DFT-HSE06 gives silicon diiodide (SiI2) (P-3m1, trigonal) a theoretical least direct gap of 2.25 eV. DFT-HSE06 gives Cs2AgNbSe4 (Fddd, orthorhombic) a theoretical least direct gap of 2.57 eV, a density of 4.42 g/cm³ and an energy above competing phases of 17 meV/atom. DFT-r2SCAN gives K3Ta3O6(BO3)2 (P-62m, hexagonal) a theoretical least direct gap of 3.32 eV. Experiment gives K3Ta3O6(BO3)2 (P-62m) a band gap of 4.0 eV (powder, polymerisable complex gel synthesis). r2SCAN+U gives Cs2KCoF6 (Fm-3m) (no spin) a theoretical least direct gap of 3.85 eV. DFT-HSE06 predicts that thallium lead trichloride (TlPbCl3) (R3c, rhombohedral) has a theoretical least direct gap of 4.55 eV. DFT-HSE06 predicts that ZnMnS2 (Pmc21, orthorhombic) has a theoretical least direct gap of 3.60 eV. DFT-HSE06 gives hafnium titanate (HfTiO4) (Pnc2, orthorhombic) a theoretical least direct gap of 4.87 eV. DFT-HSE06 predicts that CdBe3Te4 (I-42m) has a theoretical least direct gap of 2.75 eV. DFT-HSE06 predicts that Nd2BeTiO6 (R-3, rhombohedral) (remark: 4f levels left out) has a theoretical least direct gap of 4.74 eV. r2SCAN+rVV10 gives Rb2TaCl4F2 (C2/m, monoclinic) a theoretical least direct gap of 1.43 eV. r2SCAN+rVV10 gives potassium tetrafluoromanganate(III) (KMnF4) (P-1, triclinic) a theoretical least direct gap of 2.13 eV. DFT-HSE06 gives HfNI (Pmmn) a theoretical least direct gap of 2.62 eV. r2SCANh gives SrLa2Al2O7 (I4/mmm, tetragonal) a theoretical least direct gap of 4.21 eV, a density of 5.70 g/cm³ and an energy above competing phases of 150 meV/atom. DFT-r2SCAN gives SrEuSiO4 (Cmcm) a theoretical least direct gap of 0.73 eV. DFT-HSE06 predicts that PtGeSe (Pca21, orthorhombic) has a theoretical least direct gap of 1.48 eV. DFT-HSE06 predicts that BaPb3I8 (R-3m, rhombohedral) has a theoretical least direct gap of 3.00 eV.